Simulation summary

r²SCAN predicts that tetragonal intermetallic Sr<sub>2</sub>Ag<sub>7</sub>Ga (P-4m2) has a 11 component of the elastic stiffness tensor in Voigt notation of 63.5 GPa, a 12 component of the elastic stiffness tensor in Voigt notation of 47.4 GPa, a 13 component of the elastic stiffness tensor in Voigt notation of 58.6 GPa, a 33 component of the elastic stiffness tensor in Voigt notation of 82.4 GPa and a 66 component of the elastic stiffness tensor in Voigt notation of 12.9 GPa. r²SCAN predicts that orthorhombic intermetallic LaMg<sub>2</sub>Ga<sub>4</sub> (Immm) has a 44 component of the elastic stiffness tensor in Voigt notation of 20.9 GPa, a 55 component of the elastic stiffness tensor in Voigt notation of 38.5 GPa and a 66 component of the elastic stiffness tensor in Voigt notation of 39.0 GPa. r²SCAN predicts that orthorhombic intermetallic SrY<sub>8</sub> (Fmmm) has a 11 component of the elastic stiffness tensor in Voigt notation of 50.3 GPa, a 12 component of the elastic stiffness tensor in Voigt notation of 29.1 GPa, a 13 component of the elastic stiffness tensor in Voigt notation of 26.1 GPa, a 22 component of the elastic stiffness tensor in Voigt notation of 44.2 GPa, a 23 component of the elastic stiffness tensor in Voigt notation of 32.0 GPa and a 33 component of the elastic stiffness tensor in Voigt notation of 42.9 GPa. r2SCAN+rVV10 predicts that monoclinic indium tin fluoride InSnF<sub>3</sub> (P2<sub>1</sub>/m) (remark: elastically unstable) has a 11 component of the elastic stiffness tensor in Voigt notation of 76.7 GPa, a 12 component of the elastic stiffness tensor in Voigt notation of 20.8 GPa, a 13 component of the elastic stiffness tensor in Voigt notation of 19.6 GPa, a 22 component of the elastic stiffness tensor in Voigt notation of 36.0 GPa, a 23 component of the elastic stiffness tensor in Voigt notation of 9.0 GPa and a 33 component of the elastic stiffness tensor in Voigt notation of 21.7 GPa.